Simulation summary

compound, symmetry, system, functional, remark, result
Sr2VN3, C2/c, "W on V's site, in the growth that favours it most", r2SCAN with HSE06 band edges, further charges may be stable, "defect formation energy ΔHD,q (q = +1, EF = EV) -1.79 eV"
monoclinic GaAlO3, C2/m, "Al vacancy, in the growth that favours it most", r2SCAN with HSE06 band edges, -, "defect formation energy ΔHD,q (q = +1, EF = EV) 5.70 eV; defect formation energy ΔHD,q (q = -2, EF = EV) 9.54 eV; defect formation energy ΔHD,q (q = -3, EF = EV) 12.31 eV"
Bi2Mg4O9, P-3c1, "lithium substituting for magnesium, Wyckoff position 4d (1/3, 2/3, 0.31), in equilibrium with the host's decomposition products", r2SCAN with HSE06 band edges, -, "defect formation energy ΔHD,q (q = +2, EF = EV) 0.43 eV; defect formation energy ΔHD,q (q = 0, EF = EV) 1.70 eV; defect formation energy ΔHD,q (q = -1, EF = EV) 2.79 eV"
Al4SnO7, Pmn21, "interstitial Al, in the growth that favours it most", r2SCAN with HSE06 band edges, further charges may be stable, "defect formation energy ΔHD,q (q = +3, EF = EV) -2.61 eV; defect formation energy ΔHD,q (q = +2, EF = EV) -1.14 eV; defect formation energy ΔHD,q (q = +1, EF = EV) 1.28 eV"
Ag2In2TeSe3, C2, "nitrogen substituting for selenium, 2b site (0, 0.76, 0.5), under growth conditions most favorable to the defect", r2SCAN+rVV10 with HSE06 band edges, -, "defect formation energy ΔHD,q (q = 0, EF = EV) 3.65 eV; defect formation energy ΔHD,q (q = -1, EF = EV) 3.70 eV"
Cu2MgSiTe3S, Cm, "hydrogen interstitial defect, in the growth environment that most promotes this defect", r2SCAN+rVV10 with HSE06 band edges, -, "defect formation energy ΔHD,q (q = +1, EF = EV) 1.17 eV; defect formation energy ΔHD,q (q = -1, EF = EV) 2.09 eV"
α-SrAl2O4, -, "chromium substituting for aluminum, at (0.22, 0.32, 0.71) on Wyckoff site 2a, growth optimized to form this defect", r2SCAN with HSE06 band edges, -, "defect formation energy ΔHD,q (q = +3, EF = EV) -3.33 eV; defect formation energy ΔHD,q (q = +2, EF = EV) -3.17 eV; defect formation energy ΔHD,q (q = +1, EF = EV) -1.84 eV; defect formation energy ΔHD,q (q = 0, EF = EV) 1.86 eV; defect formation energy ΔHD,q (q = -1, EF = EV) 6.84 eV; defect formation energy ΔHD,q (q = -2, EF = EV) 12.88 eV"
m-LaVO4, -, "interstitial oxygen, in the growth environment that most promotes this defect", r2SCAN with HSE06 band edges, -, "defect formation energy ΔHD,q (q = +1, EF = EV) 1.34 eV; defect formation energy ΔHD,q (q = 0, EF = EV) 2.26 eV; defect formation energy ΔHD,q (q = -1, EF = EV) 5.32 eV; defect formation energy ΔHD,q (q = -2, EF = EV) 8.24 eV"
AgInTeS, Cc, "samarium substituting for silver, in the growth environment that most promotes this defect", r2SCAN+rVV10 with HSE06 band edges, further charges may be stable, "defect formation energy ΔHD,q (q = +2, EF = EV) 1.03 eV; defect formation energy ΔHD,q (q = +1, EF = EV) 2.10 eV; defect formation energy ΔHD,q (q = 0, EF = EV) 2.98 eV"
Sr2Sn, Pnma, "vanadium substituting for strontium, 4c site (0.15, 0.25, 0.57), most favorable growth conditions for this defect", r2SCAN with HSE06 band edges, -, "defect formation energy ΔHD,q (q = +3, EF = EV) 2.42 eV; defect formation energy ΔHD,q (q = +2, EF = EV) 1.76 eV; defect formation energy ΔHD,q (q = +1, EF = EV) 1.56 eV; defect formation energy ΔHD,q (q = 0, EF = EV) 1.65 eV; defect formation energy ΔHD,q (q = -1, EF = EV) 2.23 eV; defect formation energy ΔHD,q (q = -2, EF = EV) 3.11 eV"
monoclinic ZrO2, P21/c, "interstitial Mo, in the growth that favours it most", r2SCAN with HSE06 band edges, further charges may be stable, "defect formation energy ΔHD,q (q = +6, EF = EV) -9.10 eV; defect formation energy ΔHD,q (q = +5, EF = EV) -8.40 eV; defect formation energy ΔHD,q (q = +4, EF = EV) -6.78 eV; defect formation energy ΔHD,q (q = +3, EF = EV) -4.75 eV; defect formation energy ΔHD,q (q = +2, EF = EV) -1.98 eV; defect formation energy ΔHD,q (q = +1, EF = EV) 1.39 eV"
MgZn2(AsO4)2, P2_1/c, "molybdenum substituting for arsenic, in the growth environment that most promotes this defect", r2SCAN with HSE06 band edges, -, "defect formation energy ΔHD,q (q = +1, EF = EV) -2.38 eV; defect formation energy ΔHD,q (q = 0, EF = EV) 1.59 eV; defect formation energy ΔHD,q (q = -1, EF = EV) 5.86 eV"
In7GeIrO8, F-43m, "hydrogen interstitial defect, in the growth environment that most promotes this defect", r2SCAN with HSE06 band edges, -, "defect formation energy ΔHD,q (q = +1, EF = EV) -0.76 eV; defect formation energy ΔHD,q (q = 0, EF = EV) 0.62 eV"
ordered Hg0.25Cd0.75Te, I-42m, "tellurium vacancy defect, in the growth environment that most promotes this defect", r2SCAN+rVV10 with HSE06 band edges, further charges may be stable, "defect formation energy ΔHD,q (q = +2, EF = EV) 0.81 eV; defect formation energy ΔHD,q (q = 0, EF = EV) 1.77 eV"
ordered Mg0.125Cd0.875Te, F-43m, "iron substituting for magnesium, in the growth environment that most promotes this defect", r2SCAN+rVV10 with HSE06 band edges, -, "defect formation energy ΔHD,q (q = +1, EF = EV) 0.00 eV; defect formation energy ΔHD,q (q = 0, EF = EV) 0.48 eV; defect formation energy ΔHD,q (q = -1, EF = EV) 2.17 eV"
BaGe4O9, P321, "Fe on Ge's site, site 1a at 0 0 0, in the growth that favours it most", r2SCAN with HSE06 band edges, further charges may be stable, "defect formation energy ΔHD,q (q = -1, EF = EV) 3.56 eV; defect formation energy ΔHD,q (q = -2, EF = EV) 8.77 eV"
MgCuP, Pnma, "sulfur substituting for phosphorus, in the growth environment that most promotes this defect", r2SCAN with HSE06 band edges, further charges may be stable, "defect formation energy ΔHD,q (q = +1, EF = EV) 1.23 eV; defect formation energy ΔHD,q (q = 0, EF = EV) 1.72 eV"
Pr5Si2O8(SeO3)3F, P-1, "interstitial H, in the growth that favours it most", r2SCAN with HSE06 band edges, -, "defect formation energy ΔHD,q (q = +1, EF = EV) -1.62 eV; defect formation energy ΔHD,q (q = 0, EF = EV) 1.93 eV; defect formation energy ΔHD,q (q = -1, EF = EV) 5.52 eV"
AgZnPS4, Pna2_1, "zinc on the sulfur site, at (0.11, 0.75, 0.33) on Wyckoff site 4a, growth optimized to form this defect", r2SCAN with HSE06 band edges, -, "defect formation energy ΔHD,q (q = +4, EF = EV) 1.42 eV; defect formation energy ΔHD,q (q = +3, EF = EV) 1.16 eV; defect formation energy ΔHD,q (q = +2, EF = EV) 0.89 eV; defect formation energy ΔHD,q (q = +1, EF = EV) 1.95 eV; defect formation energy ΔHD,q (q = 0, EF = EV) 3.25 eV; defect formation energy ΔHD,q (q = -1, EF = EV) 5.49 eV"
BeSeO3·H2O, P2_12_12_1, "lithium substituting for beryllium, in the growth environment that most promotes this defect", r2SCAN with HSE06 band edges, -, "defect formation energy ΔHD,q (q = +1, EF = EV) 1.52 eV; defect formation energy ΔHD,q (q = 0, EF = EV) 1.52 eV; defect formation energy ΔHD,q (q = -1, EF = EV) 3.38 eV"
NaLiB2N2H10, P-1, "carbon substituting for nitrogen, 2i site at (0.49, 0.22, 0.12), in equilibrium with the host's decomposition products", r2SCAN with HSE06 band edges, -, "defect formation energy ΔHD,q (q = 0, EF = EV) 2.59 eV; defect formation energy ΔHD,q (q = -1, EF = EV) 6.34 eV"
Hf2(CN2)N2, P-3m1, "Sc on Hf's site, in equilibrium with the phases into which the crystal would decompose", r2SCAN with HSE06 band edges, -, "defect formation energy ΔHD,q (q = -1, EF = EV) 2.49 eV"
Ni2Sc2O7, Fd-3m, "interstitial scandium, in equilibrium with the competing phases the host would decompose into", r2SCAN with HSE06 band edges, -, "defect formation energy ΔHD,q (q = +2, EF = EV) 2.50 eV"
Bi7Ta3O18, C2/m, "oxygen vacancy defect, Wyckoff position 8j (0.19, 0.2, 0.92), chemical potential limit giving the lowest defect formation energy", r2SCAN with HSE06 band edges, "further charges may be stable; The perfect crystal gains by a distortion that a defect or a carrier set off in another calculation, so it is probably unstable at 0 K, and these numbers are for the undistorted form", "defect formation energy ΔHD,q (q = +2, EF = EV) -3.08 eV; defect formation energy ΔHD,q (q = +1, EF = EV) -0.27 eV; defect formation energy ΔHD,q (q = 0, EF = EV) 2.00 eV"
Mg2C, Fm-3m, "lithium substituting for magnesium, in the growth environment that most promotes this defect", r2SCAN with HSE06 band edges, -, "defect formation energy ΔHD,q (q = 0, EF = EV) 1.26 eV; defect formation energy ΔHD,q (q = -1, EF = EV) 1.35 eV"
AlVO4, P-1, "Cl on O's site, site 2i at 0.48 0.38 0.29, in the growth that favours it most", r2SCAN with HSE06 band edges, further charges may be stable, "defect formation energy ΔHD,q (q = +1, EF = EV) -1.21 eV; defect formation energy ΔHD,q (q = 0, EF = EV) 1.84 eV"
MgCdZn2Se4, I-42m, "nitrogen substituting for selenium, in the growth environment that most promotes this defect", r2SCAN+rVV10 with HSE06 band edges, further charges may be stable, "defect formation energy ΔHD,q (q = +1, EF = EV) 3.51 eV; defect formation energy ΔHD,q (q = 0, EF = EV) 2.99 eV; defect formation energy ΔHD,q (q = -1, EF = EV) 3.33 eV"
B20 RuGe, P2_13, "gallium substituting for germanium, in the growth environment that most promotes this defect", r2SCAN with HSE06 band edges, -, "defect formation energy ΔHD,q (q = 0, EF = EV) 0.24 eV; defect formation energy ΔHD,q (q = -1, EF = EV) 0.25 eV"
In3AlSb4, P-43m, "Al vacancy, in the growth that favours it most", r2SCAN+rVV10 with HSE06 band edges, -, "defect formation energy ΔHD,q (q = +3, EF = EV) 2.18 eV; defect formation energy ΔHD,q (q = +2, EF = EV) 2.29 eV; defect formation energy ΔHD,q (q = +1, EF = EV) 1.88 eV; defect formation energy ΔHD,q (q = 0, EF = EV) 2.53 eV; defect formation energy ΔHD,q (q = -1, EF = EV) 2.79 eV; defect formation energy ΔHD,q (q = -2, EF = EV) 3.16 eV"
Ba5Pt2O9, P321, "Cl on O's site, site 6g at 0.18 0.49 0.03, in the growth that favours it most", r2SCAN with HSE06 band edges, -, "defect formation energy ΔHD,q (q = 0, EF = EV) 2.41 eV; defect formation energy ΔHD,q (q = -1, EF = EV) 4.31 eV"
BaPt2P3, P2_1/c, "barium vacancy defect, in the growth environment that most promotes this defect", r2SCAN with HSE06 band edges, further charges may be stable, "defect formation energy ΔHD,q (q = +2, EF = EV) 0.91 eV; defect formation energy ΔHD,q (q = 0, EF = EV) 1.58 eV; defect formation energy ΔHD,q (q = -2, EF = EV) 2.65 eV"
ordered Ba1.5Ca0.5Si, Ibam, "iron substituting for calcium, in the growth environment that most promotes this defect", r2SCAN with HSE06 band edges, further charges may be stable, "defect formation energy ΔHD,q (q = +3, EF = EV) 2.00 eV; defect formation energy ΔHD,q (q = +2, EF = EV) 1.83 eV; defect formation energy ΔHD,q (q = +1, EF = EV) 2.03 eV"